Calculated properties

compound	symmetry	method	result
ε-Mn4N	-	HSE06	unit-cell volume 67.99 Å³; number of atoms in the cell 5
orthorhombic Cu3ZrS4	Amm2	r2SCAN	unit-cell volume (Z = 2) 288.3 Å³
orthorhombic RbO	Immm	MACE-MPA-0+D3(BJ) (machine-learned potential)	unit-cell volume (8 atoms) 178.6 Å³
orthorhombic Cr2MoO9	Cmmm	PBE	unit-cell volume 327.1 Å³; number of atoms in the cell 24; volume per atom 13.63 Å³
LiBaAs	P-6m2	optB88-vdW	unit-cell volume 81.77 Å³; number of atoms in the cell 3; volume per atom 27.26 Å³
orthorhombic Ag2In	Cmcm	SevenNet-0 (machine-learned potential)	unit-cell volume (Z = 4) 235.4 Å³
rhombohedral Ti5Si	R32	OFR2	unit-cell volume (hexagonal axes) 287.0 Å³; number of formula units Z 3
monoclinic Ca3MgC6	Pm	HSE06	unit-cell volume 158.4 Å³; number of formula units Z 1; volume per atom 15.84 Å³
cubic TiIrP	F-43m	r2SCAN	unit-cell volume 191.9 Å³; number of atoms in the cell 12; volume per atom 15.99 Å³
tetragonal VRu4Ge3	I4/mmm	BEEF-vdW	unit-cell volume 223.0 Å³; number of atoms in the cell 16
orthorhombic ZrGe2O6	C222	PBEsol	unit-cell volume (18 atoms) 348.3 Å³
monoclinic ReOBr2	C2/m	optB86b-vdW	unit-cell volume (16 atoms) 337.1 Å³
TaMoC2	P4/mmm	PBEsol	unit-cell volume 42.33 Å³; number of formula units Z 1
tetragonal LaCu2O4	I41/a	r2SCAN	unit-cell volume (Z = 4) 336.8 Å³; volume per atom 12.03 Å³
monoclinic Li2BaGeSe3S	Cm	r2SCAN+rVV10	unit-cell volume 393.6 Å³; number of atoms in the cell 16
trigonal WMoN2	P3m1	r2SCAN	unit-cell volume 46.78 Å³; number of formula units Z 1
orthorhombic Au6ZnGa	Pmmm	PBEsol	unit-cell volume (Z = 1) 130.9 Å³
rhombohedral LuOF	R-3m	HISS	unit-cell volume (hexagonal axes, 18 atoms) 223.5 Å³; volume per atom 12.42 Å³
KSbO2	Ama2	r2SCAN+rVV10	unit-cell volume 335.7 Å³; number of formula units Z 4
tetragonal Ca3MgZn4	P4/mmm	r2SCAN	unit-cell volume 180.6 Å³; number of atoms in the cell 8; volume per atom 22.57 Å³
rhombohedral GaSbSe2Te	R3m	PET-OMAD-S+D3(BJ) (machine-learned potential)	unit-cell volume (hexagonal axes) 354.8 Å³; number of formula units Z 3
hexagonal AlC	P63/mmc	PBEsol	unit-cell volume 45.47 Å³; number of atoms in the cell 4; volume per atom 11.37 Å³
cubic Mg4Ag4Bi3Sb	P-43m	PBEsol	unit-cell volume 286.3 Å³; number of formula units Z 1
orthorhombic YOH	Fddd	PBE	unit-cell volume (48 atoms) 683.0 Å³; volume per atom 14.23 Å³